DFT results

| crystal | space group | functional | result |
|---|---|---|---|
| CuAg4 | Immm | MACE-MPA-0 (machine-learned potential) | cell volume V 169.2 Å³; number of formula units Z 2 |
| In4SbAs3Sn4S4 | R3m | DFT-r2SCAN | cell volume V (hexagonal axes, Z = 3) 1359 Å³ |
| CsCl-type CoFe | - | DFT-PBEsol | cell volume V 21.95 Å³; number of atoms in the cell 2 |
| InGaNAs | Cm | DFT-PBEsol | cell volume V (Z = 4) 298.2 Å³; volume per atom 18.64 Å³ |
| MoF3 (molybdenum trifluoride) | No. 182 | r²SCAN+U | cell volume V (Z = 2) 108.6 Å³ |
| VTa3CN3 | P3m1 | DFT-r2SCAN | cell volume V (Z = 1) 83.38 Å³ |
| BiSb2Se5 | No. 12 | r²SCAN+rVV10 | cell volume V 1797 Å³; number of atoms in the cell 64; volume per atom 28.08 Å³ |
| Nowotny–Juza lithium zinc arsenide | - | DFT-r2SCAN | cell volume V (Z = 4) 205.9 Å³ |
| Cu2Zr3 | No. 139 | DFT-HSE06 | cell volume V (10 atoms) 186.5 Å³ |
| C2SiTi2V | No. 186 | DFT-r2SCAN | cell volume V 136.9 Å³; number of formula units Z 2 |
| CaV2O6 (calcium metavanadate) | No. 123 | SevenNet-l3i5 (machine-learned potential) | cell volume V 106.2 Å³; number of formula units Z 1 |
| S6Sn2Ti | No. 12 | DFT (LDA) | cell volume V (Z = 2) 365.2 Å³ |